Simulation summary

- MnTi2Ge (F-43m, no. 216): DFT-r2SCAN total spin moment per formula unit 1.0 μB
- BaMg2P2 (P-3m1): DFT-r2SCAN total spin moment per formula unit 0.00 μB